Simulation summary

crystal & space group & theory & Sommerfeld constant [mJ/(mol K²)] \\
\hline
ordered SrRhGe$_{0.5}$Si$_{0.5}$ & P4mm & PBEsol+DMFT & 3.465 \\